Calculated properties

When the mercury cadmium sulfide HgCd₂S₃ [Cc, No. 9] is calculated with r²SCAN+rVV10, the Fröhlich polaron coupling constant αe of conduction-band electrons is 0.52, the large-polaron binding energy Ep (electrons) is 14.7 meV, the effective mass of the large electron polaron is 0.115 mₑ, the Fröhlich polaron coupling constant αh of valence-band holes is 1.34, the large hole polaron binding energy is 38.21 meV and the large-polaron mass m_pol (holes) is 1.012 mₑ.
We ran DFT (r2SCAN) on the gallium aluminum nitride Ga₃AlN₄ [I4̄2m, No. 121] and found that its Fröhlich polaron coupling constant αe of conduction-band electrons is 0.51, its large-polaron binding energy Ep (electrons) is 48.2 meV, its effective mass of the large electron polaron is 0.247 mₑ, its Fröhlich polaron coupling constant αh of valence-band holes is 1.29, its large hole polaron binding energy is 123.8 meV and its large-polaron mass m_pol (holes) is 1.591 mₑ.